Simulation summary

formula	symmetry	theory	remark	total magnetization per formula unit [μB]
monoclinic NiMnO(PO4)	C2/c, No. 15	HSE	-	2.0
BaPb2Hf2S7	Cmc21	r²SCAN	-	0.00
tetragonal PbFe2S4	I4/m, No. 87	MS-PBEl	-	0.00
MnAuNiAl	Pmmm	HISS	not the ground state; doubtful: it relaxed to a cell whose proportions differ from the given one's by over 8%	5.09
monoclinic Li2VAlO4	P2/m, No. 10	GGA-PBEsol	another spin order may be lower	2.0
monoclinic Y2PtP2S	Pm, No. 6	r2SCAN+rVV10	-	0.00
Zn2Fe3O8	R-3m	r2SCAN+U	-	12.00
trigonal SrZrTeO6	P312, No. 149	r²SCAN	-	0.00
orthorhombic AgZnAl	Ama2, No. 40	r²SCAN	-	0.00
L12 FeNi3	-	WC	-	4.78
rhombohedral Sn2I3Br	R-3m, No. 166	r2SCAN+rVV10	-	0.00
BaSnS2	P21/c	r2SCAN+rVV10	-	0.00
TlMnGeO4	Pnma	PBE+U	another spin order may be lower	4.8
orthorhombic CaCrO3	Pnma, No. 62	r²SCAN	-	0.00
KLaMn4P4	P4/mmm	r²SCAN	-	0.00
Ni3Ag	I4/mmm	HSE	doubtful: the run may have ended in a false, metastable or unconverged electronic or spin state; another spin order may be lower	2.28